monoclinic MnPtGeSi (No. 4) by PBE (remark: another spin order may be lower) → net magnetic moment per f.u. 1.34 Bohr magnetons
orthorhombic CrHfO$_5$ (No. 62) by r²SCAN+rVV10 → total magnetic moment per formula unit 0.00 μB
orthorhombic Tl$_2$Sr$_2$TiNb$_2$O$_{10}$ (No. 42) by r2SCAN → net magnetic moment 0.00 μB per formula unit
orthorhombic Cs$_2$AuSF (No. 63) by HSE06 → magnetic moment 0.00 μB per formula unit
monoclinic Mn$_4$NiPd$_5$ (No. 12) by r2SCAN → total magnetic moment 0.00 μB per formula unit
tetragonal Y$_4$MnFeZn$_2$C$_2$ (No. 139) by PBEsol → total spin moment per formula unit 0.46 μB
Hf2Sn4Nb2O13 (P1) by r2SCAN → magnetic moment 0.00 μB per formula unit
orthorhombic LiMnVCl$_6$ (No. 34) by r²SCAN+U → magnetic moment 0.00 μB per formula unit
monoclinic K$_2$FeGe$_3$Se$_8$ (No. 4) by PBEsol (remark: in its own antiferromagnetic order) → net magnetic moment per f.u. 0.00 Bohr magnetons
KMn2As2 (I4/mmm) by PBEsol (remark: not the ground state) → magnetic moment per formula unit 3.73 μB
tetragonal Ba$_2$VInAl$_2$S$_8$ (No. 111) by MS0 (remark: another spin order may be lower) → total magnetic moment 2.00 μB/formula unit
rhombohedral calcium stannate (No. 161) by r2SCAN → net moment per formula unit 0.00 μB
tetragonal RbSrAs (No. 129) by r²SCAN+rVV10 → total magnetic moment 0.00 μB per formula unit
orthorhombic FeCo$_2$Ni (No. 67) by r2SCAN → total spin moment 7.19 μB/formula unit
cubic La$_3$BiO (No. 221) by r²SCAN+rVV10 → magnetic moment 0.00 μB/formula unit
trigonal Sc$_3$ZrH$_4$S$_2$ (No. 156) by PBEsol → total magnetic moment 0.00 μB per formula unit
Ti5Mo4Co (P4/mmm) by r2SCAN → total spin moment 0.07 μB per formula unit
orthorhombic ZnTi$_6$N$_4$ (No. 63) by r²SCAN+rVV10 → total magnetic moment per formula unit 0.00 μB
tetragonal RbSb$_4$F$_{13}$ (No. 82) by r2SCAN → net magnetic moment 0.00 μB/formula unit
monoclinic RbI$_7$ (No. 7) by r²SCAN+rVV10 → total spin moment 0.00 μB/formula unit
Cr4NiGaS8 (F-43m) by r2SCAN (remark: other calculations of this phase find no net moment) → magnetic moment 13.00 μB/formula unit
ZnBeSi2N4 (Pna21) by r2SCAN → net moment 0.00 μB/formula unit
rhombohedral Mn$_3$RuGaSb$_5$ (No. 160) by r²SCAN+rVV10 (remark: the magnetic order is undecided) → total spin moment 0.00 μB per formula unit
hexagonal gadolinia (No. 164) by LDA (remark: other calculations of this phase find no net moment) → net magnetic moment per f.u. 14.0 Bohr magnetons
Ir4ZnB3 (Pmmm) by PBE → net magnetic moment per f.u. 0.00 Bohr magnetons
WCu3 (Pm-3m) by AM05 (remark: another spin order may be lower) → net magnetic moment per f.u. 0.51 Bohr magnetons
monoclinic Pr$_3$SnTe$_2$ (No. 15) by r²SCAN+rVV10 (remark: 4f moments left out) → net moment per formula unit 0.00 μB
orthorhombic CuFe$_2$S$_3$ (No. 36) by r2SCAN → magnetic moment 0.00 μB per formula unit
monoclinic HfTi$_2$VO$_8$ (No. 10) by PBEsol (remark: another spin order may be lower) → net moment per formula unit 1.00 μB
tetragonal Ca$_2$Cu (No. 139) by r2SCAN → magnetic moment 0.00 μB/formula unit
orthorhombic YMn2Si2 (Fmmm) by HSE06 (remark: another spin order may be lower) → magnetic moment per formula unit 7.83 μB
orthorhombic RbCu$_2$VS$_4$ (No. 40) by r2SCAN → magnetic moment per formula unit 0.00 μB